Simulation summary

Lu$_2$SbPO$_8$ (P$\bar{4}$2m) was studied in DFT-r2SCAN, where its unit cell volume (12 atoms) equals 136.0 Å³. Au$_3$Cs$_2$Si$_4$O$_8$ (P6/mmm) was studied in DFT-r2SCAN, where its volume of the conventional unit cell (Z = 1) equals 350.9 Å³. red bronze Mo$_3$KO$_9$ (C2/m) was studied in DFT-r2SCAN, where its unit cell volume equals 717.1 Å³, its number of formula units Z equals 4 and its volume per atom equals 13.79 Å³. Within r2SCAN+rVV10, AuW$_2$P$_3$ (P$\bar{6}$m2) is found to have a cell volume V (Z = 1) of 98.04 Å³. IrRhNb (Pnma) was studied in DFT-r2SCAN, where its cell volume V equals 181.8 Å³ and its number of formula units Z equals 4. Within DFT-r2SCAN, Ag$_4$Y$_3$Ca (P4/mmm) is found to have a volume of the unit cell (8 atoms) of 193.2 Å³. Within DFT-r2SCAN, TiCdRb$_2$Se$_4$ (Fddd) is found to have a unit cell volume (Z = 8) of 2146 Å³. Within HSEsol, YbAs (Fm-3m) is found to have a cell volume V (Z = 4) of 188.0 Å³. Within DFT-HSE06, CuBa$_2$O$_3$ (Immm) is found to have a volume of the unit cell (12 atoms) of 203.8 Å³. B$_3$N$_2$As (I$\bar{4}$m2) was studied in PET-MAD-S 1.6+D3(BJ) (machine-learned potential), where its unit cell volume (12 atoms) equals 95.50 Å³. ZnHgAg$_3$ (P3m1) was studied in DFT-r2SCAN, where its unit cell volume (5 atoms) equals 89.00 Å³. Within MACE-MPA-0 (machine-learned potential), Co$_8$WNb (P4/m) is found to have a unit cell volume (10 atoms) of 118.4 Å³. PtPd (P-6m2) was studied in EAM (force field), where its unit cell volume (2 atoms) equals 29.76 Å³. Within r2SCAN+rVV10, Ir2CoAl4 (P4/mmm) is found to have a cell volume of 99.85 Å³, a number of formula units Z of 1 and a volume per atom of 14.26 Å³. MgGaInO$_4$ (R3m) was studied in DFT (LDA), where its volume of the unit cell (hexagonal axes) equals 241.9 Å³ and its number of atoms in the cell equals 21. Within rev-vdW-DF2, otavite (CdCO$_3$) (R$\bar{3}$c) is found to have a cell volume V (hexagonal axes, Z = 6) of 348.0 Å³. Within PET-OMAD-S (machine-learned potential), SnCaO$_3$ (R$\bar{3}$) is found to have a unit cell volume (hexagonal axes) of 399.4 Å³ and a number of atoms in the cell of 30. NdK$_3$Sb$_2$O$_6$ (P$\bar{3}$m1) was studied in DFT-r2SCAN, where its unit-cell volume equals 235.3 Å³, its number of atoms in the cell equals 12 and its volume per atom equals 19.61 Å³. Os$_3$Y$_2$Si (P6$_3$/mmc) was studied in DFT-r2SCAN, where its cell volume (Z = 2) equals 210.6 Å³. Within DFT-r2SCAN, VNb$_3$O$_8$ (C2/m) is found to have a unit cell volume of 325.5 Å³ and a number of formula units Z of 2. TiO$_2$ (Fd$\bar{3}$m) was studied in DFT-HSE06, where its volume of the unit cell equals 574.1 Å³ and its number of formula units Z equals 8. Within DFT-PBE, Ca$_6$As$_3$Br$_2$Cl (P31m) is found to have a unit cell volume of 374.8 Å³ and a number of formula units Z of 1. Al$_4$Ga$_3$InP$_8$ (R3m) was studied in DFT-PBEsol, where its unit cell volume (hexagonal axes, 48 atoms) equals 1004 Å³. Ti$_2$Te$_2$S (R$\bar{3}$m) was studied in r2SCAN+rVV10, where its unit cell volume (hexagonal axes) equals 331.2 Å³ and its number of formula units Z equals 3. Within WC, Al$_2$InSb$_3$ (P3m1) is found to have a cell volume V (6 atoms) of 185.5 Å³. NbMoRuCo (F-43m) was studied in SevenNet-0 (machine-learned potential), where its unit-cell volume (16 atoms) equals 235.1 Å³ and its volume per atom equals 14.70 Å³. SnHfO$_4$ (Cmmm) was studied in PET-OMAD-S (machine-learned potential), where its volume of the conventional unit cell equals 147.6 Å³ and its number of atoms in the cell equals 12. Mn$_2$Cr$_2$RbO$_8$ (C2/m) was studied in PBE+U, where its volume of the conventional unit cell (26 atoms) equals 298.7 Å³. InGe (F$\bar{4}$3m) was studied in rSCAN, where its volume of the unit cell (8 atoms) equals 231.0 Å³ and its volume per atom equals 28.87 Å³. Within SevenNet-0 (machine-learned potential), Cu$_3$NiPt$_2$ (Cm) is found to have a volume of the unit cell of 156.3 Å³ and a number of formula units Z of 2. Within rev-vdW-DF2, ZrSrF$_6$ (P312) is found to have a unit cell volume of 149.4 Å³, a number of atoms in the cell of 8 and a volume per atom of 18.68 Å³. Within SevenNet-l3i5+D3(BJ) (machine-learned potential), tetragonal BaTiO3 (P4mm) is found to have a cell volume (5 atoms) of 65.33 Å³.